Simulation summary

| formula | symmetry | theory | wavelength (dip in reflectance) [nm] | reflectance (dip in reflectance) [%] |
|---|---|---|---|---|
| tetragonal RhCeAsN | P4/nmm | r²SCAN | 460 | 38 |
| rhombohedral Bi2BaAs2 | R-3m | r2SCAN+rVV10 | 690 | 40 |
| monoclinic ZrHfC | C2/m | r²SCAN | 510 | 30 |
| cubic PdCaBa3 | Pm-3m | r²SCAN | 480 | 30 |
| ZrAt2Cl | Cmcm | r2SCAN+rVV10 | 710 | 13 |
| cubic InPdNiTi | F-43m | r²SCAN | 560 | 46 |
| cubic Zn2TiSc | Fm-3m | r²SCAN | 550 | 42 |
| orthorhombic Zn5Ni | Amm2 | r²SCAN | 680 | 55 |